We ran DFT-r2SCAN on a (112̄0) slab of neodymium iron gallium selenide Nd₃FeGaSe₇ (space group P6₃, #173) (Nd-terminated, with Nd and Se beneath) and found that its surface energy is 0.69 J/m2.